[r2SCAN] V₇Pd (space group I4/mmm): energy above hull = 9 meV/atom, cohesive energy = 4.69 eV/atom, states at Fermi level = 0.80 per eV per atom, unenhanced Sommerfeld coefficient = 15.04 mJ/(mol K²), density = 7.20 g/cm³
[r2SCAN] ZrNiZnIn (space group F-43m): energy above hull = 81 meV/atom, cohesive energy = 3.89 eV/atom, states at Fermi level = 0.37 per eV per atom, unenhanced Sommerfeld coefficient = 3.48 mJ/(mol K²), density = 8.34 g/cm³
[r2SCAN] CaLa₂Ir (space group R3m): energy above hull = 26 meV/atom, cohesive energy = 4.75 eV/atom, states at Fermi level = 0.91 per eV per atom, unenhanced Sommerfeld coefficient = 8.60 mJ/(mol K²), density = 5.59 g/cm³, formation energy with spin-orbit coupling = -0.465 eV/atom
[r2SCAN+U] TlCa₃Fe₂O₈ (space group Pmm2): energy above hull = 42 meV/atom, states at Fermi level = 0.10 per eV per atom, unenhanced Sommerfeld coefficient = 3.2 mJ/(mol K²), density = 5.45 g/cm³, formation energy with spin-orbit coupling = -2.170 eV/atom
[r2SCAN] HoTi₂Ga₄ (space group I4/mmm): energy above hull = 13 meV/atom, states at Fermi level = 0.51 per eV per atom, unenhanced Sommerfeld coefficient = 8.33 mJ/(mol K²), density = 7.30 g/cm³, net moment without 4f moments = 0.00 μB per formula unit
[r2SCAN] Y6Pd5Cu (space group Cmmm): energy above hull = 36 meV/atom, cohesive energy = 4.87 eV/atom, states at Fermi level = 0.60 per eV per atom, unenhanced Sommerfeld coefficient = 16.9 mJ/(mol K²), density = 7.33 g/cm³
[r2SCAN] Ti₅Al₂C₃ MAX phase: energy above hull = 0.0 meV/atom, cohesive energy = 6.19 eV/atom, states at Fermi level = 0.31 per eV per atom, unenhanced Sommerfeld coefficient = 7.4 mJ/(mol K²), density = 4.16 g/cm³
[r2SCAN] Ba3Rh4In2 (space group C2/m): energy above hull = 11 meV/atom, cohesive energy = 4.03 eV/atom, states at Fermi level = 0.54 per eV per atom, unenhanced Sommerfeld coefficient = 11.34 mJ/(mol K²), density = 7.45 g/cm³
[r2SCAN] LaPd2Ag (space group R-3m): energy above hull = 74 meV/atom, cohesive energy = 4.32 eV/atom, states at Fermi level = 0.43 per eV per atom, unenhanced Sommerfeld coefficient = 4.00 mJ/(mol K²), density = 8.92 g/cm³
[r2SCAN] Zr2Fe2Co2GaAl (space group P-4m2): energy above hull = 157 meV/atom, cohesive energy = 4.87 eV/atom, states at Fermi level = 0.41 per eV per atom, unenhanced Sommerfeld coefficient = 7.68 mJ/(mol K²), density = 7.40 g/cm³
[r2SCAN+rVV10] Ba₂Ag₃Se₂S₂ (space group I4/mmm): energy above hull = 35 meV/atom, cohesive energy = 3.96 eV/atom, states at Fermi level = 0.11 per eV per atom, unenhanced Sommerfeld coefficient = 2.34 mJ/(mol K²), density = 6.15 g/cm³
[r2SCAN] SrPt₂Al₄ (space group Pnma): energy above hull = 106 meV/atom, cohesive energy = 4.78 eV/atom, states at Fermi level = 0.34 per eV per atom, unenhanced Sommerfeld coefficient = 5.53 mJ/(mol K²), density = 7.62 g/cm³, formation energy with spin-orbit coupling = -0.834 eV/atom
[r2SCAN] CoIr₅ (space group Amm2): energy above hull = 56 meV/atom, cohesive energy = 6.67 eV/atom, states at Fermi level = 0.98 per eV per atom, unenhanced Sommerfeld coefficient = 13.80 mJ/(mol K²), density = 20.44 g/cm³, formation energy with spin-orbit coupling = 0.052 eV/atom
[r2SCAN+rVV10] CaHfZnSb3 (space group P21/m): energy above hull = 80 meV/atom, cohesive energy = 3.74 eV/atom, states at Fermi level = 0.25 per eV per atom, unenhanced Sommerfeld coefficient = 3.48 mJ/(mol K²), density = 6.86 g/cm³, formation energy with spin-orbit coupling = -0.584 eV/atom
[r2SCAN+rVV10] Pu₂BrCl₄ (space group R3̄m): energy above hull = 65 meV/atom, cohesive energy = 4.35 eV/atom, states at Fermi level = 1.15 per eV per atom, unenhanced Sommerfeld coefficient = 18.97 mJ/(mol K²), density = 5.85 g/cm³, formation energy with spin-orbit coupling = -2.257 eV/atom
[r2SCAN] MnCu₆Au₅ (space group Immm): energy above hull = 33 meV/atom, cohesive energy = 3.72 eV/atom, states at Fermi level = 0.33 per eV per atom, unenhanced Sommerfeld coefficient = 9.2 mJ/(mol K²), density = 13.7 g/cm³, formation energy with spin-orbit coupling = -0.090 eV/atom
[r2SCAN] V₅Cr₄Ni (space group P4/mmm): energy above hull = 55 meV/atom, cohesive energy = 4.21 eV/atom, states at Fermi level = 0.82 per eV per atom, unenhanced Sommerfeld coefficient = 19.3 mJ/(mol K²), density = 6.87 g/cm³
[r2SCAN] Cs₂TlCu₂F₇ (space group I4/mmm): energy above hull = 39 meV/atom, cohesive energy = 3.69 eV/atom, states at Fermi level = 0.14 per eV per atom, unenhanced Sommerfeld coefficient = 4.0 mJ/(mol K²), density = 6.05 g/cm³, formation energy with spin-orbit coupling = -2.226 eV/atom
[r2SCAN] Sr₃MnN₃ (space group P6₃/m): energy above hull = 0.0 meV/atom, cohesive energy = 4.17 eV/atom, states at Fermi level = 0.45 per eV per atom, unenhanced Sommerfeld coefficient = 7.49 mJ/(mol K²), density = 4.49 g/cm³
[r2SCAN] Zr2Ir4GaSi3 (space group P-4m2): energy above hull = 66 meV/atom, cohesive energy = 6.60 eV/atom, states at Fermi level = 0.50 per eV per atom, unenhanced Sommerfeld coefficient = 11.7 mJ/(mol K²), density = 11.49 g/cm³, formation energy with spin-orbit coupling = -0.912 eV/atom
[r2SCAN+U+rVV10] CsHg2MnI8 (space group P-1): energy above hull = 76 meV/atom, states at Fermi level = 0.55 per eV per atom, unenhanced Sommerfeld coefficient = 15.5 mJ/(mol K²), density = 5.44 g/cm³, formation energy with spin-orbit coupling = -0.620 eV/atom
[r2SCAN] Y₂Mo₄Cu₃C₃ (space group C2/c): energy above hull = 72 meV/atom, cohesive energy = 5.64 eV/atom, states at Fermi level = 0.50 per eV per atom, unenhanced Sommerfeld coefficient = 14.0 mJ/(mol K²), density = 7.71 g/cm³
[r2SCAN+rVV10] La₃P₂Te (space group Immm): energy above hull = 40 meV/atom, cohesive energy = 5.57 eV/atom, states at Fermi level = 0.32 per eV per atom, unenhanced Sommerfeld coefficient = 4.56 mJ/(mol K²), density = 5.68 g/cm³, formation energy with spin-orbit coupling = -1.860 eV/atom
[r2SCAN] Ba₅P (space group C2/m): energy above hull = 73 meV/atom, cohesive energy = 2.71 eV/atom, states at Fermi level = 0.71 per eV per atom, unenhanced Sommerfeld coefficient = 10.08 mJ/(mol K²), density = 3.75 g/cm³